Simulation summary

formula & space group & system & method & remark & highest optical phonon frequency at Γ [cm⁻¹] \\
\hline
AgMg2GaTe4 & I-42m & - & r²SCAN+rVV10 & without LO-TO splitting & 264 \\
Ti4InSnC2 & P-6m2 & - & PET-OMAD-S (machine-learned potential) & without LO-TO splitting & 636 \\
PbSnZnSe3 & P21/m & - & SevenNet-0 (machine-learned potential) & without LO-TO splitting & 171 \\
CdSnAsSb & I212121 & - & PET-OMAD-S (machine-learned potential) & without LO-TO splitting & 204 \\
PuNi3-type YNi3 & - & - & r²SCAN & without LO-TO splitting & 302 \\
ordered Cs0.5Rb0.5S & Imm2 & - & SevenNet-0 (machine-learned potential) & without LO-TO splitting & 480 \\
NaInSe2 & R-3m & - & r²SCAN & without LO-TO splitting & 204 \\
LuNiAl2 & Cmcm & - & r²SCAN & without LO-TO splitting & 371 \\
CdGaAlSeS2Te & P1 & on the lattice of MgGaAlSeS2Te & r²SCAN & without LO-TO splitting & 439 \\
VCr2C & Cmcm & - & r²SCAN & without LO-TO splitting & 628 \\
CdGeAsSb & Cc & -1% biaxial strain in the (100) plane & r²SCAN & without LO-TO splitting & 258 \\
GaAl4P5 & I-4 & -0.5% biaxial strain in the (110) plane & GGA-PBEsol & without LO-TO splitting & 440 \\